First-principles data

## LaNi2Sb2 (C2/m, No. 12)
r²SCAN results
number of 5s electrons per antimony atom in filled states: 1.6
band center ε_5s − E_F of occupied Sb states: -10.26 eV
number of 5p electrons per antimony atom in filled states: 3.5
band center ε_5p − E_F of occupied Sb states: -3.89 eV

## C16H13Cl3N2O3S (P-1, No. 2)
r2SCAN+rVV10 results
number of 2p electrons per carbon atom in filled states: 2.6
mean energy of the filled carbon 2p states measured from the valence band edge: -5.17 eV
number of 1s electrons per hydrogen atom in filled states: 0.7
mean energy of the filled hydrogen 1s states measured from the valence band edge: -4.84 eV
number of 2p electrons per oxygen atom in filled states: 4.6
mean energy of the filled oxygen 2p states measured from the valence band edge: -3.49 eV

## Ni4Mo4O17(O2) (P1, No. 1)
r2SCAN+U results
number of 3d electrons per nickel atom in filled states: 8.1
mean energy of the filled nickel 3d states measured from the valence band edge: -2.70 eV
number of 4d electrons per molybdenum atom in filled states: 3.4
mean energy of the filled molybdenum 4d states measured from the valence band edge: -4.10 eV
number of 2p electrons per oxygen atom in filled states: 4.7
mean energy of the filled oxygen 2p states measured from the valence band edge: -2.86 eV

## Pd6Sn2Se (P-62m, No. 189)
r²SCAN results
number of 4d electrons per palladium atom in filled states: 9.3
band center ε_4d − E_F of occupied Pd states: -3.12 eV
number of 5s electrons per tin atom in filled states: 1.4
band center ε_5s − E_F of occupied Sn states: -8.30 eV
number of 5p electrons per tin atom in filled states: 2.6
band center ε_5p − E_F of occupied Sn states: -4.14 eV

## Ag2In2SeS3 (C2)
r2SCAN+rVV10 results
number of 4d electrons per silver atom in filled states: 9.8
mean energy of the filled silver 4d states measured from the valence band edge: -3.05 eV
number of 5s electrons per indium atom in filled states: 1.0
mean energy of the filled indium 5s states measured from the valence band edge: -6.69 eV
number of 5p electrons per indium atom in filled states: 1.5
number of 4p electrons per selenium atom in filled states: 4.7

## La(HSO4)3 (P63, No. 173)
r²SCAN results
number of 5d electrons per lanthanum atom in filled states: 1.0
mean energy of the filled lanthanum 5d states measured from the valence band edge: -4.58 eV
number of 4f electrons per lanthanum atom in filled states: 0.2
mean energy of the filled lanthanum 4f states measured from the valence band edge: -2.89 eV
number of 1s electrons per hydrogen atom in filled states: 0.4
mean energy of the filled hydrogen 1s states measured from the valence band edge: -8.18 eV

## C8H6MoO3 (P21/c, No. 14)
r2SCAN+rVV10 results
number of 2p electrons per oxygen atom in filled states: 4.4
mean energy of the filled oxygen 2p states measured from the valence band edge: -5.90 eV

## MgZr2Rh3 (P4/mmm, No. 123)
r²SCAN results
number of 4d electrons per zirconium atom in filled states: 2.9
band center ε_4d − E_F of occupied Zr states: -3.29 eV
number of 4d electrons per rhodium atom in filled states: 8.4
band center ε_4d − E_F of occupied Rh states: -3.12 eV